DFT results

DFT-PBEsol predicts that InAl3SbAs3 (space group P1) has a heat of formation of -0.28 eV/atom.
Measurements on RbIn(PO4)(OH) (tetragonal) find a density of 4.2 g/cm³ (calculated from X-ray cell). DFT (r2SCAN) gives RbIn(PO4)(OH) (space group P4_32_12) an E_hull of 0.0 meV per atom, an E_coh of 4.68 eV/atom and a ρ_calc of 4.16 g cm⁻³.
r2SCAN+SOC gives p-type carriers in BaBiO(AsO4) (space group P-1) a maximum S²σ/τ at 300 K of 8.6 ×10¹⁰ W/(m K² s), a maximum S²σ/τ at 600 K of 15 ×10¹⁰ W/(m K² s) and a maximum S²σ/τ at 900 K of 18 ×10¹⁰ W/(m K² s).
r2SCAN+rVV10 gives RuAl (110) [Pm-3m] on Sb2Te3 (0001) [R-3m] (remark: this method failed a lab check: work of separation) a work of separation per unit area of 1.43 J/m2.